DFT results

Crystal; Symmetry; Functional; Remark; Result
trigonal Cr3AuZn2; #164; DFT-PBEsol; -; "volume of the unit cell 87.95 Å³; number of atoms in the cell 6; volume per atom 14.66 Å³"
trigonal Ga2AlP2As; #156; DFT-PBE; -; "volume of the unit cell (Z = 1) 130.6 Å³; volume per atom 21.77 Å³"
tetragonal BaSrCaFeO6; #129; PET-OMat-S (machine-learned potential); -; volume of the unit cell (20 atoms) 279.8 Å³
orthorhombic BaErAuTe3; #63; r2SCAN+rVV10; -; "volume of the unit cell 748.3 Å³; number of formula units Z 4"
La6MoO12; R-3; DFT-r2SCAN; -; "volume of the unit cell (hexagonal axes) 912.0 Å³; number of atoms in the cell 57; volume per atom 16.00 Å³"
trigonal In4GaAlN6; #156; PET-MAD-S 1.6 (machine-learned potential); -; volume of the unit cell (12 atoms) 167.6 Å³
orthorhombic BaAg10Ga2; #69; DFT-r2SCAN; -; "volume of the unit cell 1007 Å³; number of formula units Z 4"
TiV2N3; R-3m; DFT-r2SCAN; -; "volume of the unit cell (hexagonal axes) 158.8 Å³; number of formula units Z 3; volume per atom 8.820 Å³"
tetragonal HfZr4O10; #87; DFT-PBE; -; "volume of the unit cell 334.0 Å³; number of formula units Z 2"
orthorhombic Ba4Ge4H; #25; r2SCAN+rVV10; -; "volume of the unit cell 261.8 Å³; number of atoms in the cell 9"
orthorhombic Ag2PdO2; #71; DFT-HSE06; -; "volume of the unit cell (10 atoms) 139.7 Å³; volume per atom 13.97 Å³"
Mn2FePd3Ni3; R32; DFT-r2SCAN; not the ground state; volume of the unit cell (hexagonal axes, Z = 3) 354.9 Å³
Pd4S; P-421c; DFT-r2SCAN; -; volume of the unit cell (10 atoms) 149.0 Å³
triclinic CdZn7In8P8S8; #1; DFT-HSE06; -; "volume of the unit cell 748.5 Å³; number of formula units Z 1"
trigonal PbZnBiH; #156; optPBE-vdW; -; volume of the unit cell (Z = 1) 91.11 Å³
monoclinic InGaOSe2; #9; DFT-PBEsol; -; volume of the unit cell (Z = 4) 524.6 Å³
orthorhombic Ti2CoNi; #38; EAM (force field); doubtful: it relaxed to a cell whose proportions differ from the given one's by over 8%; "volume of the unit cell 228.5 Å³; number of formula units Z 4; volume per atom 14.28 Å³"
rhombohedral TiNbC; #160; DFT-HSE06; -; "volume of the unit cell (hexagonal axes, Z = 3) 121.3 Å³; volume per atom 13.47 Å³"
monoclinic ordered Mg1.5Zn0.5Ag3; #11; DFT-r2SCAN; -; "volume of the unit cell 346.4 Å³; number of atoms in the cell 20; volume per atom 17.32 Å³"
orthorhombic MnRhBi3; #65; r2SCAN+rVV10; -; volume of the unit cell (Z = 4) 500.2 Å³
RbAgCl2; P-3m1; PBE+D3(BJ); -; volume of the unit cell (4 atoms) 109.5 Å³
trigonal AgTlGeCl6; #149; DFT-HSE06; -; volume of the unit cell (Z = 1) 271.7 Å³
tetragonal Rb2CdSnTe4; #121; DFT-r2SCAN; -; volume of the unit cell (Z = 2) 598.4 Å³
Zr2Ag; I4/mmm; r2SCAN-L; -; "volume of the unit cell 128.9 Å³; number of formula units Z 2"